Simulation summary

monoclinic barium silver tin fluoride BaAg2SnF8 in P2/m | HSE06 | computed E_gap: 3.44 eV
alpha-magnesium pyrovanadate, vanadium interstitial, growth conditions most conducive to defect formation | r2SCAN with HSE06 band edges | E_f(q = +5, E_F = E_VBM): -6.25 eV | E_f(q = +2, E_F = E_VBM): -3.41 eV | E_f(q = 0, E_F = E_VBM): 2.82 eV
rhombohedral Ta2B2C in R-3m, (01-15) slab | r2SCAN | surface energy per unit area: 1.76 J/m²
hexagonal Co-Rh compound CoRh3 in P-6m2 | r2SCAN | avg. Bader charge (Co): 0.35 e | avg. Bader charge (Rh): -0.12 e
tetragonal Bi2OS2 in P4/nmm, Bi-on-S antisite defect (Bi(S)), multiplicity 2, Wyckoff letter c, fractional position 0.25, 0.25, 0.39 | r2SCAN+rVV10 with HSE06 band edges (remark: further charges may be stable) | (-/3+) defect level above the top of the valence band: 0.86 eV | (-/3+) defect level below the bottom of the conduction band: 0.42 eV
Ni0.25Pt0.75Si in Pnma, random alloy | r2SCAN | formation enthalpy: -0.63 eV/atom
hexagonal Zr3C2As in P63/mmc | r2SCAN | unscreened free-electron (Drude) plasma energy: 4.09 eV | lowest principal unscreened plasma frequency: 2.18 eV | lowest plasmon frequency: 19.57 eV | solar absorptance of an opaque sample: 50 % | daylight transmission at 10 nm thickness: 26 % | width of the hyperbolic region: 0.43 eV
amorphous Hf65Ti19La16 oxide | r2SCAN+rVV10 (remark: a learned potential made the glass) | phonon heat capacity C_v(500 K) in the harmonic approximation: 0.367 J/g·K | phonon heat capacity C_v(600 K) in the harmonic approximation: 0.379 J/g·K
orthorhombic strontium yttrium selenide SrY2Se4 in Cmcm | r2SCAN+rVV10 | F_vib(50 K): 24 meV atom⁻¹ | F_vib(100 K): 18 meV atom⁻¹ | F_vib(200 K): -5 meV atom⁻¹ | F_vib(298 K): -40 meV atom⁻¹ | F_vib(600 K): -192 meV atom⁻¹ | F_vib(1000 K): -453 meV atom⁻¹
tetragonal Au-Zn-Sn compound Au5Zn4Sn in P4/mmm, 119Sn nuclear gamma resonance (NGR) spectrum | r2SCAN | isomer shift at Sn nuclei (CaSnO3 or SnO2 standard): 2.82 mm/s | Sn Mössbauer ΔE_Q: -0.14 mm/s | Sn-site V_zz: 1.66 ×10²¹ V/m² | Sn-site field-gradient asymmetry parameter: 0.00
tetragonal Ca-Mg-Ag compound CaMg2Ag3 in P4/mmm | r2SCAN | interband contribution to ε_2 at 3 eV: 2.2 | interband contribution to ε_2 at 5 eV: 2.7
tetradymite-type Bi2Te2Se in R-3m | r2SCAN + spin-orbit coupling (remark: The undoped crystal's own electrons and holes change the coefficient by 10 μV/K or more up to 10¹⁸ per cm³ at 300 K, up to 10¹⁹ at 600 K and up to 10²⁰ at 900 K, and the second set's often at heavier doping and lower temperature too. Those values, of which some even have their sign reversed, hang on the gap, and on giving electrons and holes the same relaxation time. r2SCAN usually makes a gap too narrow. HSE06 gives these bands a gap of 0.27 eV) | intrinsic Seebeck coefficient along the a axis at 300 K: -65 μV K⁻¹ | intrinsic Seebeck coefficient along the a axis at 600 K: -47 μV K⁻¹ | intrinsic Seebeck coefficient along the a axis at 900 K: -40 μV K⁻¹ | undoped c-axis Seebeck coefficient at 300 K: 400 μV K⁻¹ | undoped c-axis Seebeck coefficient at 600 K: 310 μV K⁻¹ | undoped c-axis Seebeck coefficient at 900 K: 254 μV K⁻¹
epsilon-Bi2O3 in Pccn, S on O's site, site 8e at 0.13 0.06 0.83 | r2SCAN with HSE06 band edges | free-to-bound emission linewidth at 300 K (electron capture in charge state +3): 0.57 eV
Co3Ni4 in I4/mmm | PBEsol | average volume per atom: 10.3 A^3/atom
hexagonal potassium vanadium iodide KVI3 in P63/mmc | r2SCAN (remark: not the ground state) | lowest Γ-point phonon frequency excluding acoustic modes (imaginary reported as negative): -28.52 1/cm
tetragonal SrIrPdGaSn in P4/nmm | r2SCAN (remark: metallic, and in good metals electrons carry most of the heat) | B/G ratio: 3.86 | longitudinal elastic wave velocity (v_l): 3.88 km s⁻¹ | transverse acoustic velocity: 1.70 km s⁻¹ | average sound velocity: 1.92 km s⁻¹ | characteristic Debye temperature Θ: 207 K | minimum lattice thermal conductivity: 0.53 W/(m·K)
tetragonal manganese titanium oxide Mn2TiO6 in P42/mnm | r2SCAN+U | computed min. direct gap: 0.91 eV
KMgP3O9 in P-6c2, K vacancy | r2SCAN with HSE06 band edges (remark: further charges may be stable) | unpaired electron number in the q = 0 state: 1 | unpaired electron number in the q = -1 state: 0.00
hcp Zn in P63/mmc | HSE06+D3 | a: 2.595 Å | lattice constant c: 4.879 Å; vs experiment: a = 2.665, c = 4.947 Å (hcp, 298 K)
P21 HfZrO4(001) [ferroelectric hafnia (100)] on P42/nmc ZrO2(001) | r2SCAN+rVV10 | interfacial work of separation: 3.49 J/m² | minimum interfacial distance: 2.13 Å | interfacial dipole: 0.167 eV
orthorhombic NaGe2N3 in Cmc21 | r2SCAN (remark: signs depend on the cell's orientation) | ionic Pockels coefficient r13: 0.08 pm/V | ionic Pockels coefficient r23: -0.29 pm/V | ionic Pockels coefficient r33: -0.27 pm/V | ionic Pockels coefficient r51: 0.24 pm/V | ionic Pockels coefficient r42: 0.05 pm/V
tetragonal Mg2Rh5GeP2 in P4/mbm | r2SCAN | real dielectric function ε_1(633 nm): -0.68 | imaginary permittivity ε″ at 633 nm: 14
tetragonal potassium barium tantalum oxide KBa2Ta3O10 in P4/mmm | r2SCAN | 2p orbital population per O atom (occupied states): 5.0 | centroid of the occupied O 2p PDOS (E_VBM = 0): -2.08 eV
rhombohedral lanthanum iron germanide LaFe2Ge in R-3m | r2SCAN | average volume per atom: 19.6 A^3/atom
Cmcm InI(010) on Fd-3m Si(111), fit 3 | r2SCAN+rVV10 | minimum interfacial distance: 2.66 Å
HfZrFe4 in P-3m1 | SCAN+rVV10 | total magnetic moment per atom: 1.24 Bohr magnetons per atom
C12H24Cl2N4NiO18Sr2 in P-1 | HSE06 | computed min. direct gap: 3.84 eV
orthorhombic Y-In-Al compound Y2InAl in Amm2 | r2SCAN | saturation magnetization: 0.056 T | spin polarisation at the Fermi level: 37 %
hexagonal Sr(0001) on cubic LaAlO3(110) | r2SCAN+rVV10 | minimum interfacial distance: 2.45 Å | interfacial dipole: -0.24 eV
monoclinic thallium titanium selenide Tl4TiSe4 in P21/c | r2SCAN+rVV10 | Ti-site V_zz: 0.77 ×10²¹ V/m² | Ti-site field-gradient asymmetry parameter: 0.51 | Ti quadrupolar coupling constant C_Q (absolute value): 4.61 MHz | maximum titanium nuclear quadrupole resonance (NQR) frequency: 0.962 MHz
monoclinic lanthanum iridium platinum selenide La4IrPtSe2 in P2/m | r2SCAN+rVV10 | average Bader volume of La: 22.4 Å³ | average Bader volume of Ir: 32.7 Å³ | average Bader volume of Pt: 32.9 Å³ | average Bader volume of Se: 33.7 Å³
tetragonal hafnium copper gallium germanide HfCuGaGe in P4/nmm | r2SCAN | volume-normalised absorption cross-section of a small spherical particle in water over 400–700 nm: 16 μm²/μm³ | volume-normalised absorption cross-section of a small spherical particle in water over 700–1350 nm: 6.0 μm²/μm³